Simulation summary

Crystal, Symmetry, Case, Functional, r²SCAN-calculated harmonic lattice heat capacity C_v at 298 K [J/(mol K)], measured
B2O3, No. 9, -, "r2SCAN+rVV10, harmonic, at constant volume", 61.5, B2O3 (phase not stated): heat capacity 14.88 cal/(mol K) (298 K)
CsCl-type TlLa, -, -, "r2SCAN, harmonic, at constant volume", 49.4, -
Sr2Sc2B4O11, No. 2, -, "r2SCAN, harmonic, at constant volume", 308, -
Sm2Pb2O7, No. 227, element: Sm, "r2SCAN, harmonic, at constant volume", 226, -
AcN, No. 186, -, "r2SCAN, harmonic, at constant volume", 44.0, -
CdCsP, No. 63, -, "r2SCAN, harmonic, at constant volume", 71.4, -
BaZn7S8, P-4m2, -, "r2SCAN, harmonic, at constant volume", 363, -
PtGeSe, No. 29, element: Ge, "r2SCAN+rVV10, harmonic, at constant volume", 69.9, -
Lu(OH)3, P63/m, -, "r2SCAN, harmonic, at constant volume", 107.1, -
cubic ZrCaF6, -, -, "r2SCAN, harmonic, at constant volume", 170.4, -
PdLiH, No. 123, element: H, "r2SCAN, harmonic, at constant volume", 55.5, -
Ge19Sb4I4, P-43n, element: Sb, "r2SCAN+rVV10, harmonic, at constant volume", 634, "Ge38Sb8I8 (clathrate, Pm-3n): heat capacity 1330 J/(mol K) (300 K)"
BeSr2N2, No. 139, -, "r2SCAN, harmonic, at constant volume", 98.0, -
Li3ZnAlS4, P21, -, "r2SCAN, harmonic, at constant volume", 193.5, -
ordered Rb0.5Na0.5MgF3, No. 146, element: Na, "r2SCAN, harmonic, at constant volume", 107.5, -
ScGeS3, R-3, -, "r2SCAN+rVV10, harmonic, at constant volume", 111.0, -
NaAuS, Cmcm, element: Na, "r2SCAN+rVV10, harmonic, at constant volume", 69.9, -
orthorhombic Cu2GeSe3, No. 44, element: Ge, "r2SCAN+rVV10, harmonic, at constant volume", 142.2, heat capacity 148 J/(mol K) (300 K)
AuRbTe, No. 194, -, "r2SCAN+rVV10, harmonic, at constant volume", 73.8, -
ThCo2B2, I4/mmm, -, "r2SCAN, harmonic, at constant volume", 98.5, -
W2ScKO8, No. 15, -, "r2SCAN, harmonic, at constant volume", 223, -
Chevrel-phase Mo3Te4, -, element: Te, "r2SCAN+rVV10, harmonic, at constant volume", 165.9, -
Cu4CsS3, No. 123, element: Cu, "r2SCAN, harmonic, at constant volume", 188.8, -
Ti3Mg2B2O4, No. 187, -, "r2SCAN, harmonic, at constant volume", 190, -